Calculated properties

At the hybrid DFT (HSE06) level, the (10-10) surface plane of Ti<sub>3</sub>La<sub>6</sub>S<sub>14</sub> (P3) (outermost layer S, subsurface S, La, TiS and S, from the bulk band edges) shows a surface EA of 3.6 eV.
According to hybrid DFT (HSE06), the (100) surface plane of ordered In<sub>0.4</sub>Ga<sub>0.6</sub>P<sub>0.8</sub>As<sub>0.2</sub> (Imm2) (8.0 Å thick) has a surface EA of 3.8 eV.
At the hybrid DFT (HSE06) level, the (120) surface plane of YLaO<sub>3</sub> (Imma) (outermost layer O, subsurface LaYO, from the bulk band edges) shows a surface EA of 0.2 eV.
At the r2SCAN+U level, the (010) surface plane of Fe<sub>11</sub>O<sub>12</sub> (P-1) (outermost layer Fe<sub>3</sub>O<sub>4</sub>, subsurface Fe<sub>4</sub>O<sub>3</sub>, from the bulk band edges) shows a surface EA of 3.2 eV.